First-principles data

[r²SCAN+rVV10] Ag3PuBr7 (Cm, monoclinic): magnetic moment = 0.00 μB per formula unit
[PBE+U] EuMnO3 (Pnma): magnetic moment = 10.0 μB per formula unit
[DFT (PBEsol)] LaFeS3 (Pnma, orthorhombic) (remark: another spin order may be lower): magnetic moment = 2.65 μB per formula unit
[r²SCAN+U] Y2Cu9O12 (P4_2/mmc, tetragonal): magnetic moment = 0.00 μB per formula unit
[r²SCAN+U] Sr3FeSn2O9 (P-3m1, trigonal): magnetic moment = 4.00 μB per formula unit
[r²SCAN+rVV10] Li5BiSe4 (Immm, orthorhombic): magnetic moment = 0.00 μB per formula unit
[DFT-LDA] AgCo (P4/mmm) (remark: another spin order may be lower): magnetic moment = 1.70 μB per formula unit
[r2SCAN meta-GGA] TaWC (P4/nmm, tetragonal): magnetic moment = 0.00 μB per formula unit
[r2SCAN meta-GGA] SrYFe2O5 (P4/mmm) (remark: other calculations of this phase find no net moment): magnetic moment = 8.54 μB per formula unit
[r2SCAN meta-GGA] Sc5Ga7O18 (P31m, trigonal): magnetic moment = 0.00 μB per formula unit
[r²SCAN+U] MnTa(PO4)3 (R-3, rhombohedral): magnetic moment = 0.00 μB per formula unit
[r2SCAN meta-GGA] hexagonal YFeO3 (P6_3/mmc, hexagonal) (remark: not the ground state): magnetic moment = 5.00 μB per formula unit
[DFT (PBEsol)] CuMnSe2 (P3m1, trigonal) (remark: another spin order may be lower): magnetic moment = 4.20 μB per formula unit
[r2SCAN meta-GGA] U2TaWN6 (P-1, triclinic): magnetic moment = 0.00 μB per formula unit
[r2SCAN meta-GGA] KPt3CuAg (P6/mmm): magnetic moment = 0.00 μB per formula unit
[r2SCAN meta-GGA] zinc-blende MgSe (F-43m): magnetic moment = 0.00 μB per formula unit
[DFT (PBEsol)] CaPdGe3 (Pm-3n, cubic): magnetic moment = 0.00 μB per formula unit
[DFT (PBE)] Sc6Fe16Ge7 (Fm-3m) (remark: another spin order may be lower): magnetic moment = 7.22 μB per formula unit
[HISS] Ag2CoAl3 (P4/mmm, tetragonal) (remark: another spin order may be lower): magnetic moment = 1.03 μB per formula unit
[r2SCAN meta-GGA] Pd7Al13 (Cm, monoclinic): magnetic moment = 0.00 μB per formula unit
[DFT (PBEsol)] Ta3AuC2Sb (P2_1/m, monoclinic): magnetic moment = 0.00 μB per formula unit
[r2SCAN meta-GGA] orthorhombic SrTcO3: magnetic moment = 0.00 μB per formula unit
[r2SCAN meta-GGA] Hg3FeS4 (Pmm2, orthorhombic): magnetic moment = 0.00 μB per formula unit
[DFT (PBE)] EuSnNAs (P3m1) (remark: another spin order may be lower): magnetic moment = 7.04 μB per formula unit
[r2SCAN meta-GGA] TcCo (P4/mmm, tetragonal): magnetic moment = 1.4 μB per formula unit
[r²SCAN+U] CoSnF6 (R-3): magnetic moment = 0.00 μB per formula unit
[r2SCAN meta-GGA] YIr (P6_3/mmc, hexagonal): magnetic moment = 0.00 μB per formula unit
[r2SCAN meta-GGA] CoBe3 (Fm-3m, cubic): magnetic moment = 0.00 μB per formula unit
[r²SCAN+rVV10] rhombohedral PbZrO3 (R3m, rhombohedral): magnetic moment = 0.00 μB per formula unit
[B3LYP+D3(BJ)-ATM] Nd2Hf2O7 pyrochlore (remark: other calculations of this phase find no net moment): magnetic moment = 6.00 μB per formula unit
[r²SCAN+U] Ba4Bi3FeO12 (Im-3m, cubic): magnetic moment = 4.20 μB per formula unit
[r2SCAN meta-GGA] Au3InSn (Pmmn, orthorhombic): magnetic moment = 0.00 μB per formula unit